Calculations on free carriers (electrons) in V2Pd3S8 in P-3m1, no. 164 with r2SCAN with spin–orbit coupling (remark: The undoped crystal's own electrons and holes change the coefficient by 10 μV/K or more up to 10¹⁸ per cm³ at 900 K, and the second set's often at heavier doping and lower temperature too. Those values hang on the gap, and on giving electrons and holes the same relaxation time. r2SCAN usually makes a gap too narrow. HSE06 gives these bands a gap of 1.71 eV) yield a highest power factor over relaxation time (300 K) of 8.5 ×10¹⁰ W/(m K² s), a highest power factor over relaxation time (600 K) of 18 ×10¹⁰ W/(m K² s) and a highest power factor over relaxation time (900 K) of 26 ×10¹⁰ W/(m K² s).
Calculations on free carriers (electrons) in KB3H8 in P21/m, no. 11 with r2SCAN with spin–orbit coupling yield a highest power factor over relaxation time (300 K) of 27 ×10¹⁰ W/(m K² s), a highest power factor over relaxation time (600 K) of 46 ×10¹⁰ W/(m K² s) and a highest power factor over relaxation time (900 K) of 55 ×10¹⁰ W/(m K² s).
Calculations on free carriers (electrons) in ordered Mg2Sn0.5Ge0.5 in R-3m, no. 166 with r2SCAN with spin–orbit coupling (remark: The undoped crystal's own electrons and holes change the coefficient by 10 μV/K or more up to 10¹⁹ per cm³ at 300 K, up to 10¹⁹ at 600 K and up to 10²⁰ at 900 K, and the second set's often at heavier doping and lower temperature too. Those values hang on the gap, and on giving electrons and holes the same relaxation time. r2SCAN usually makes a gap too narrow. HSE06 gives these bands a gap of 0.13 eV) yield a highest power factor over relaxation time (300 K) of 17 ×10¹⁰ W/(m K² s), a highest power factor over relaxation time (600 K) of 61 ×10¹⁰ W/(m K² s) and a highest power factor over relaxation time (900 K) of 120 ×10¹⁰ W/(m K² s).
With r2SCAN with spin–orbit coupling, we obtain for holes in ZnGa2Se4 in P-42m a highest power factor over relaxation time (300 K) of 15 ×10¹⁰ W/(m K² s), a highest power factor over relaxation time (600 K) of 48 ×10¹⁰ W/(m K² s) and a highest power factor over relaxation time (900 K) of 77 ×10¹⁰ W/(m K² s).